r2SCAN+rVV10 gives Sc₂S₃ in Fddd, No. 70 a conventional cell volume (80 atoms) of 1684 Å³. DFT-r2SCAN gives LaAg₄ in I4/mmm, No. 139 a conventional cell volume (Z = 2) of 218.7 Å³. SevenNet-0 (machine-learned potential) gives Mg3Au2Ag3 in P-62m a conventional cell volume (8 atoms) of 152.2 Å³. DFT-PBE predicts that Na4SiSe4 in P-421c has a conventional cell volume (Z = 2) of 475.2 Å³. DFT-PBE predicts that monoclinic LaTaO₄ in P2₁/c, No. 14 has a conventional cell volume of 334.9 Å³, a number of formula units Z of 4 and a volume per atom of 13.95 Å³. DFT-PBEsol predicts that Ca₃MgIn₄ in P4/mmm, No. 123 has a conventional cell volume (8 atoms) of 208.0 Å³. rev-vdW-DF2 gives MoReS₂Te₂ in P-6m2, No. 187 a conventional cell volume of 127.4 Å³, a number of formula units Z of 1 and a volume per atom of 21.24 Å³. DFT-PBE gives ordered Sn₀.₅Ge₀.₅ in P-3m1, No. 164 a conventional cell volume (4 atoms) of 121.5 Å³ and a volume per atom of 30.38 Å³. HSE06+D3 predicts that CIF3 in Cmc21 (remark: doubtful: two programs disagree under rev-vdW-DF2) has a conventional cell volume (Z = 4) of 429.7 Å³. Stillinger-Weber (force field) predicts that CdHgZnSe₃ in P3m1, No. 156 has a conventional cell volume of 156.2 Å³ and a number of formula units Z of 1. DFT-PBEsol gives anatase TiO₂ a conventional cell volume (12 atoms) of 136.0 Å³. MACE-MPA-0 (machine-learned potential) gives RbInBiH in P3m1, No. 156 a conventional cell volume of 128.3 Å³ and a number of formula units Z of 1. DFT (LDA) predicts that RhPd in P-3m1, No. 164 has a conventional cell volume of 55.17 Å³ and a number of atoms in the cell of 4. r2SCAN+rVV10 predicts that NaBiTe₂ in R-3m, No. 166 has a conventional cell volume (hexagonal axes) of 387.7 Å³ and a number of atoms in the cell of 12. PET-OMat-S (machine-learned potential) gives Ti2WRu in Fm-3m a conventional cell volume of 244.8 Å³ and a number of atoms in the cell of 16. PET-MAD-S 1.6 (machine-learned potential) gives diamond cubic Sn a conventional cell volume of 285.0 Å³ and a number of atoms in the cell of 8. SevenNet-l3i5 (machine-learned potential) predicts that Sr₂FeBiO₆ in P4/mmm, No. 123 has a conventional cell volume (10 atoms) of 140.5 Å³. DFT-r2SCAN predicts that Ca₃LaTa₄C₂N₆ in R-3m, No. 166 has a conventional cell volume (hexagonal axes) of 609.1 Å³, a number of formula units Z of 3 and a volume per atom of 12.69 Å³. DFT-r2SCAN gives SrRuIrSe₆ in P312, No. 149 a conventional cell volume of 210.5 Å³ and a number of formula units Z of 1. DFT-r2SCAN gives Cu₂GaBTeSe₃ in P1, No. 1 a conventional cell volume of 164.3 Å³, a number of formula units Z of 1 and a volume per atom of 20.53 Å³. vdW-DF-C09 predicts that zinc-blende SiC has a conventional cell volume (Z = 4) of 84.63 Å³. DFT-PBEsol predicts that Co3AlS4 in I-42m has a conventional cell volume of 251.9 Å³ and a number of atoms in the cell of 16. HSE06+D3 gives LiMnP in P4₂/mmc, No. 131 a conventional cell volume of 94.02 Å³ and a number of formula units Z of 2. r2SCAN+D3(BJ) gives Li₂AgAuTiS₄ in I222, No. 23 a conventional cell volume of 360.6 Å³, a number of formula units Z of 2 and a volume per atom of 20.03 Å³. DFT-PBEsol predicts that In₃Ga₃As₂Sb₄ in Pmm2, No. 25 has a conventional cell volume of 352.7 Å³ and a number of atoms in the cell of 12. PET-OMAD-S (machine-learned potential) gives Ba3SrNi2Bi2O12 in P-4m2 a conventional cell volume of 266.7 Å³, a number of formula units Z of 1 and a volume per atom of 13.34 Å³. PET-OMat-S (machine-learned potential) gives HfWO₅ in Pmc2₁, No. 26 a conventional cell volume of 248.9 Å³ and a number of formula units Z of 2. MACE-MPA-0 (machine-learned potential) gives Sr₂HfSnO₆ in C2/m, No. 12 a conventional cell volume (20 atoms) of 275.4 Å³. OFR2 predicts that Nb2CN in Cmc21 has a conventional cell volume (16 atoms) of 177.3 Å³. DFT-r2SCAN predicts that Sr₂LaOsO₆ in P2₁, No. 4 has a conventional cell volume of 293.4 Å³ and a number of formula units Z of 2. DFT-r2SCAN predicts that Ta2Mo2C3 in C2/m has a conventional cell volume of 166.8 Å³, a number of formula units Z of 2 and a volume per atom of 11.92 Å³. DFT-r2SCAN gives Ni₃GaB in R-3m, No. 166 a conventional cell volume (hexagonal axes, 15 atoms) of 162.0 Å³ and a volume per atom of 10.80 Å³.